Computed values

At the rVV10 level, Sn2ZrSe6 (space group R-3) (under biaxial strain of -3.6% in the (0001) plane) shows a softest optical mode frequency at q = 0 (negative if unstable) of -44.47 cm-1. At the r²SCAN level, Au3CuAg2 (space group C2/m) (uniaxial ε_[010] = +3%, ε⊥ = 0) shows a softest optical mode frequency at q = 0 (negative if unstable) of 54.55 cm-1. According to PBEsol, ordered CaSe0.8Te0.2 (space group I4/m) (under biaxial strain of -1% in the (001) plane) has a softest optical mode frequency at q = 0 (negative if unstable) of 72.61 cm-1, an average electronic part of the relative permittivity of 6.125, a directionally averaged long-wavelength refractive index of 2.475 and a Δn (ne − no) of -0.010. According to optB86b-vdW, ScZnIn2 (space group P4/mmm) has a softest optical mode frequency at q = 0 (negative if unstable) of 85.46 cm-1. At the HSE06 level, Co2RhAl3 (space group Cmmm) (constrained to the Ru2RhAl3 lattice) shows a softest optical mode frequency at q = 0 (negative if unstable) of 148.5 cm-1. At the r2SCAN+D4 level, Rb3SeO4H (space group P-43m) (constrained to the Cs3SeO4H lattice) shows a softest optical mode frequency at q = 0 (negative if unstable) of 43.95 cm-1, an average electronic part of the relative permittivity of 2.275, a directionally averaged long-wavelength refractive index of 1.508 and a Δn (ne − no) of 0.000. According to PET-MAD-S 1.6 (machine-learned potential), zincblende BeS (space group F-43m) (under biaxial strain of +1% in the (110) plane) has a softest optical mode frequency at q = 0 (negative if unstable) of 550.4 cm-1. At the PET-MAD-S 1.6 (machine-learned potential) level, LuScAl4S8 (space group C2/m) (on the lattice of LuScIn4S8) shows a softest optical mode frequency at q = 0 (negative if unstable) of -87.89 cm-1. According to LDA, NiCuTe (space group F-43m) (under biaxial strain of -3% in the (001) plane) has a softest optical mode frequency at q = 0 (negative if unstable) of 108.8 cm-1. At the PBEsol level, ZrGaAl2 (space group I4/mmm) (at 10 GPa) shows a softest optical mode frequency at q = 0 (negative if unstable) of 91.17 cm-1. According to HSE06, TiIr7 (space group Fm-3m) (+2% biaxial strain in the (001) plane) has a softest optical mode frequency at q = 0 (negative if unstable) of 97.55 cm-1. According to PBEsol, YV2Ga2 (space group I4/mmm) (at 10 GPa) has a softest optical mode frequency at q = 0 (negative if unstable) of 158.5 cm-1. At the r²SCAN level, LiSbTe2 (space group R-3m) shows a softest optical mode frequency at q = 0 (negative if unstable) of 18.32 cm-1. According to PBEsol, Mg4ZnCdS6 (space group C2/m) (at 5 GPa) has a softest optical mode frequency at q = 0 (negative if unstable) of 79.89 cm-1, an average electronic part of the relative permittivity of 6.609 and a directionally averaged long-wavelength refractive index of 2.571. According to PBEsol, YRhInAl4 (space group P4/mmm) has a softest optical mode frequency at q = 0 (negative if unstable) of 108.5 cm-1, a basal-plane resistivity due to electron-phonon scattering at room temperature of 9.808 micro-ohm cm, a phonon-limited electrical resistivity ρc at room temperature of 20.81 micro-ohm cm, a dimensionless electron–phonon coupling λel-ph of 0.225 and an electronic mean free path ℓ at room temperature of 15.51 nm. According to PBEsol, ordered Mg0.75Zn0.25Te (space group P-43m) has a softest optical mode frequency at q = 0 (negative if unstable) of 50.23 cm-1, a lattice thermal conductivity at room temperature, averaged over x, y and z of 8.504 W/m·K and a lattice thermal conductivity (κxx + κyy + κzz)/3 at room temperature with one isotope per element of 8.771 W/m·K. At the Hartree-Fock+SOC level, BaCd2O3 (space group Immm) shows a softest optical mode frequency at q = 0 (negative if unstable) of -196.3 cm-1. According to HSEsol, MnCo (space group Pmma) has a softest optical mode frequency at q = 0 (negative if unstable) of 167.4 cm-1. At the PBEsol level, NbTi2 (space group Fd-3m) shows a softest optical mode frequency at q = 0 (negative if unstable) of -85.01 cm-1. At the MACE-MPA-0 (machine-learned potential) level, CoAlF5 (space group Immm) shows a softest optical mode frequency at q = 0 (negative if unstable) of 60.76 cm-1. At the r²SCAN level, Sn3Ge8Si (space group P3m1) (+4.5% shear strain between [11-20] and [0001]) shows a softest optical mode frequency at q = 0 (negative if unstable) of 34.54 cm-1. At the HSE06 level, LaPt5Al2 (space group I4/mmm) shows a softest optical mode frequency at q = 0 (negative if unstable) of 66.12 cm-1. According to r2SCAN+D3(BJ), SnZrSSe3 (space group P3m1) has a softest optical mode frequency at q = 0 (negative if unstable) of 24.34 cm-1. According to PBEsol, Sc2Te (space group I4/mmm) (+3% biaxial strain in the (001) plane) has a softest optical mode frequency at q = 0 (negative if unstable) of 83.68 cm-1.